compound	space group	case	functional	remark	thermoelectric power (TEP) at 600 K with doping of 1e+18 per cubic centimetre [uV/K]	thermoelectric power (TEP) at 600 K with doping of 1e+19 per cubic centimetre [uV/K]	thermoelectric power (TEP) at 600 K with doping of 1e+20 per cubic centimetre [uV/K]	thermoelectric power (TEP) at 600 K with doping of 1e+21 per cubic centimetre [uV/K]
simmonsite (Na2LiAlF6)	-	free holes	r2SCAN + spin-orbit coupling	The holes are so heavy that they may hop rather than move in bands, which the calculation assumes	912	714	516	317
tetragonal BiAl2S4	P4/nnc, no. 126	free holes	r2SCAN + spin-orbit coupling	-	695	496	300	114